[r²SCAN] boron subphosphide (R3̄m), at T = 600 K: median free path (heat carriers) = 140 nm, median speed (heat carriers) = 7.8 km/s, median lifetime (heat carriers) = 18 ps
[HSE06 with spin–orbit coupling] In2S3 (R-3c), holes: Seebeck coefficient at 600 K (doping 1e+18 per cm³) = 729 μV/K, Seebeck coefficient at 600 K (doping 1e+19 per cm³) = 531 μV/K, Seebeck coefficient at 600 K (doping 1e+20 per cm³) = 335 μV/K, Seebeck coefficient at 600 K (doping 1e+21 per cm³) = 161 μV/K
[r²SCAN] KTlSn (C2/m): states at Fermi level with spin-orbit coupling = 0.19 per eV per atom
[HSE06] Ti₄CoNiAl₅ (Pm): volume = 15.2 Å³/atom
[r²SCAN+rVV10] ZrS2 (P63mc): distance to the next valence band = 0.07 eV
[r²SCAN] BaSrYNbO6 (F-43m) (remark: has imaginary modes; without LO-TO splitting): top optical phonon = 832 cm-1
[r²SCAN] Pt2InSe3 (P-3m1): plasma frequency = 2.43 eV, rms Fermi velocity = 4.58 ×10⁵ m/s, resistivity times mean free path = 42.7 ×10⁻¹⁶ Ω m², lowest plasma frequency = 2.25 eV, highest plasma frequency = 2.51 eV, resistivity times mean free path along best axis = 40.6 ×10⁻¹⁶ Ω m²
[r²SCAN+rVV10] C₁₆H₃₀N₄O₂S₂ (P1̄): shear modulus = 5.8 GPa, Young's modulus = 15.1 GPa, Poisson ratio = 0.31, density = 1.36 g/cm³, hydrostatic bulk modulus = 12.9 GPa, universal anisotropy index = 1.7